Computed values

crystal	symmetry	functional	result
GeLaRh	P21/c	r²SCAN	hull distance 0.0 meV/atom; cohesive energy (E_coh) 5.40 eV/atom; total DOS at the Fermi energy 0.27 per eV per atom; bare Sommerfeld coefficient 1.92 mJ/(mol K²); volumetric mass density 7.95 g/cm3
B12CaLa	P4/mmm	r²SCAN	hull distance 1 meV/atom; cohesive energy (E_coh) 6.29 eV/atom; total DOS at the Fermi energy 0.08 per eV per atom; bare Sommerfeld coefficient 2.5 mJ/(mol K²); volumetric mass density 3.60 g/cm3
Mg5Pt	Cmcm	r²SCAN	hull distance 79 meV/atom; cohesive energy (E_coh) 2.71 eV/atom; total DOS at the Fermi energy 0.38 per eV per atom; bare Sommerfeld coefficient 5.34 mJ/(mol K²); volumetric mass density 4.16 g/cm3; formation energy with SOC -0.320 eV/atom
Ge3O8Zn2	P4332	a learned potential, harmonic, at constant volume, without any electrons' part, on a structure that the potential relaxed and DFT didn't	harmonic phonon heat capacity at 298 K calculated with a machine-learned potential 228 J/(mol K)